DFT results

MoMnCoGa [F-43m] | MACE-MPA-0 (machine-learned potential) | unit cell volume: 205.3 Å³ | number of formula units Z: 4
beta-aluminium titanate [Cmcm] | rigid-ion Morse (force field) (remark: doubtful: it relaxed to a cell whose proportions differ from the given one's by over 8%) | unit cell volume: 327.2 Å³ | number of atoms in the cell: 32 | volume per atom: 10.23 Å³
Nb (niobium metal) [Fd3̄m] | DFT (LDA) | cell volume: 426.1 Å³ | number of atoms in the cell: 24 | volume per atom: 17.75 Å³
TiInO [Pmmn] | DFT (r2SCAN) | unit cell volume: 103.2 Å³ | number of atoms in the cell: 6